DD-RSH-CAM gives a nitrogen monovacancy (VN) in LaMg<sub>2</sub>NbN<sub>4</sub> in No. 31 (4b site (0.22, 0.66, 0.61)) (remark: further charges may be stable) a (2+/3+) defect level above the top of the valence band of 0.20 eV, a (2+/3+) defect level below the bottom of the conduction band of 3.76 eV, a (+/2+) defect level above the top of the valence band of 1.22 eV, a (+/2+) defect level below the bottom of the conduction band of 2.74 eV, a (0/+) defect level above the top of the valence band of 3.22 eV and a donor ionization energy (0/+) of 0.74 eV.
HSE predicts that a substitutional bismuth impurity (BiGe) in Ge (germanium) has a (0/+) defect level above the top of the valence band of 0.77 eV and a donor ionization energy (0/+) of 0.00 eV. When Ge (Fd-3m) is measured, the defect level below the conduction band is 12.7 meV (for Bi, donor, substitutional, at liquid-helium temperature, optical absorption). When Ge (diamond, Fd-3m) is measured, the defect level below the conduction band is 0.013 eV (for Bi, shallow donor).
HSE predicts that Ag vacancy in Ag2GeTeS2 in Imm2 has an acceptor ionization energy (−/0) of 0.03 eV and a (−/0) defect level below the bottom of the conduction band of 0.95 eV.
r2SCAN+rVV10 with HSE06 band edges predicts that a nitrogen dopant on a tellurium site (NTe) in Ba<sub>2</sub>Ge<sub>2</sub>Te<sub>5</sub> in No. 33 (4a site at (0.06, 0.68, 0.95)) has an acceptor ionization energy (−/0) of 0.09 eV and a (−/0) defect level below the bottom of the conduction band of 1.26 eV.
DD-RSH-CAM predicts that the tin self-interstitial (Sn<sub>i</sub>) in Ruddlesden–Popper Ba<sub>3</sub>Sn<sub>2</sub>O<sub>7</sub> (remark: further charges may be stable) has a (2+/4+) defect level above the top of the valence band of 3.17 eV, a (2+/4+) defect level below the bottom of the conduction band of 1.67 eV, a (+/2+) defect level above the top of the valence band of 4.77 eV, a (+/2+) defect level below the bottom of the conduction band of 0.07 eV, a (0/+) defect level above the top of the valence band of 4.82 eV and a donor ionization energy (0/+) of 0.02 eV.
HSE gives a hydrogen interstitial (H<sub>i</sub>) in lithium niobite (LiNbO<sub>2</sub>) a (0/+) defect level above the top of the valence band of 1.72 eV, a donor ionization energy (0/+) of 0.69 eV, an acceptor ionization energy (−/0) of 2.01 eV and a (−/0) defect level below the bottom of the conduction band of 0.40 eV.
r2SCAN with HSE06 band edges predicts that the hafnium self-interstitial (Hf<sub>i</sub>) in Ca<sub>6</sub>HfO<sub>8</sub> in No. 225 (remark: further charges may be stable) has an acceptor ionization energy (−/0) of 5.44 eV, a (−/0) defect level below the bottom of the conduction band of 0.40 eV, a (2−/−) defect level above the top of the valence band of 5.72 eV and a (2−/−) defect level below the bottom of the conduction band of 0.12 eV.
HSE predicts that gallium on the nitrogen site (GaN) in GaN (gallium mononitride) (remark: further charges may be stable) has a (3+/4+) defect level above the top of the valence band of 1.16 eV, a (3+/4+) defect level below the bottom of the conduction band of 2.03 eV, a (2+/3+) defect level above the top of the valence band of 1.26 eV, a (2+/3+) defect level below the bottom of the conduction band of 1.93 eV, a (+/2+) defect level above the top of the valence band of 1.33 eV and a (+/2+) defect level below the bottom of the conduction band of 1.87 eV.